r²SCAN+rVV10 predicts that Ba2CuZrTe5 (Cmc21) has a magnitude of the Zr quadrupole coupling constant of 22.3 MHz and a Zr NQR frequency ν_NQR (highest line) of 6.68 MHz.
r²SCAN+rVV10 gives Rb2BeGeBr6 (R3) a magnitude of the Ge quadrupole coupling constant of 26.2 MHz and a Ge NQR frequency ν_NQR (highest line) of 4.37 MHz.
r2SCAN gives Ba2Pd3Ga2 (C2/m) a magnitude of the Ga quadrupole coupling constant of 27.8 MHz and a Ga NQR frequency ν_NQR (highest line) of 14.1 MHz.
r²SCAN+rVV10 predicts that I2BrCl (Cmc21) has a magnitude of the Cl quadrupole coupling constant of 66.4 MHz and a Cl NQR frequency ν_NQR (highest line) of 33.2 MHz.
r2SCAN gives Mn6AlGe (P4/mmm) a magnitude of the Ge quadrupole coupling constant of 6.50 MHz and a Ge NQR frequency ν_NQR (highest line) of 1.08 MHz.
r2SCAN gives YRh4B4 (P42/n) a magnitude of the B quadrupole coupling constant of 1.23 MHz and a B NQR frequency ν_NQR (highest line) of 0.654 MHz.
r2SCAN predicts that MgCu2P2 (P-3m1) has a magnitude of the Cu quadrupole coupling constant of 2.48 MHz, a Cu NQR frequency ν_NQR (highest line) of 1.24 MHz, a principal EFG component Vzz at the P site of -3.06 ×10²¹ V/m² and an electric field gradient asymmetry η at the phosphorus nucleus of 0.00.
r²SCAN+rVV10 gives CsEuBrCl2 (P4/mbm) a magnitude of the Eu quadrupole coupling constant of 155 MHz, a Eu NQR frequency ν_NQR (highest line) of 46.5 MHz, a principal EFG component Vzz at the Br site of 4.87 ×10²¹ V/m², an electric field gradient asymmetry η at the bromine nucleus of 0.00, a magnitude of the Br quadrupole coupling constant of 36.3 MHz and a Br NQR frequency ν_NQR (highest line) of 18.2 MHz.
r2SCAN gives Sc2Ni2Ge (C2/c) a magnitude of the Ni quadrupole coupling constant of 17.8 MHz, a Ni NQR frequency ν_NQR (highest line) of 8.97 MHz, a principal EFG component Vzz at the Ge site of -3.41 ×10²¹ V/m², an electric field gradient asymmetry η at the germanium nucleus of 0.10, a magnitude of the Ge quadrupole coupling constant of 16.2 MHz and a Ge NQR frequency ν_NQR (highest line) of 2.69 MHz.
r2SCAN predicts that La2Cr2Si2N (C2/m) has a magnitude of the Cr quadrupole coupling constant of 10.5 MHz, a Cr NQR frequency ν_NQR (highest line) of 5.74 MHz, a principal EFG component Vzz at the Si site of 3.39 ×10²¹ V/m², an electric field gradient asymmetry η at the silicon nucleus of 0.27, a principal EFG component Vzz at the N site of -0.55 ×10²¹ V/m² and an electric field gradient asymmetry η at the nitrogen nucleus of 0.58.
r2SCAN gives Sc2InIrO8 (Cmmm) a magnitude of the In quadrupole coupling constant of 425 MHz and an In NQR frequency ν_NQR (highest line) of 68.6 MHz.
r²SCAN+U gives LiMoSb2O8 (Cmmm) a magnitude of the Mo quadrupole coupling constant of 7.15 MHz, a Mo NQR frequency ν_NQR (highest line) of 2.14 MHz, a principal EFG component Vzz at the Sb site of 7.41 ×10²¹ V/m², an electric field gradient asymmetry η at the antimony nucleus of 0.09, a magnitude of the Sb quadrupole coupling constant of 97.2 MHz and a Sb NQR frequency ν_NQR (highest line) of 29.1 MHz.
r2SCAN predicts that MgPt7Ge2Bi2 (I4/mmm) has a magnitude of the Ge quadrupole coupling constant of 44.4 MHz, a Ge NQR frequency ν_NQR (highest line) of 7.39 MHz, a principal EFG component Vzz at the Bi site of -9.28 ×10²¹ V/m², an electric field gradient asymmetry η at the bismuth nucleus of 0.00, a magnitude of the Bi quadrupole coupling constant of 94.7 MHz and a Bi NQR frequency ν_NQR (highest line) of 15.8 MHz.
r2SCAN predicts that Sr2Ir4Ge3As (P-4m2) has a magnitude of the As quadrupole coupling constant of 57.4 MHz and an As NQR frequency ν_NQR (highest line) of 28.7 MHz.
r²SCAN+rVV10 gives Rb3MgPa3S8 (R-3m) a magnitude of the Mg quadrupole coupling constant of 0.636 MHz and a Mg NQR frequency ν_NQR (highest line) of 0.191 MHz.
r²SCAN+rVV10 predicts that RbK2AlAs2 (Ibam) has a magnitude of the K quadrupole coupling constant of 4.45 MHz, a K NQR frequency ν_NQR (highest line) of 2.37 MHz, a principal EFG component Vzz at the Al site of 0.199 ×10²¹ V/m², an electric field gradient asymmetry η at the aluminum nucleus of 0.52, a magnitude of the Al quadrupole coupling constant of 0.707 MHz and an Al NQR frequency ν_NQR (highest line) of 0.202 MHz.